monoclinic Ba4Sb2O (space group P2_1/m) / r²SCAN+rVV10 / Vzz(O): -0.71 ×10²¹ V/m² / η of the EFG at O: 0.11 / magnitude of e²qQ/h at the O site: 0.437 MHz / maximum oxygen nuclear quadrupole resonance (NQR) frequency: 0.131 MHz
Rb2U2SnSe6 (space group C2/m) / r²SCAN+rVV10 / magnetic moment per atom: 0.36 μ_B/atom
tetragonal magnesium gallate (space group P4_122), at 600 K / r2SCAN / a-axis lattice thermal conductivity: 12 W/(m·K) / lattice thermal conductivity along the b axis: 12 W/(m·K) / lattice thermal conductivity along [001]: 13 W/(m·K)
CaPtAl (space group Pnma) / r2SCAN / ρλ along the worst axis: 35.3 ×10⁻¹⁶ Ω m²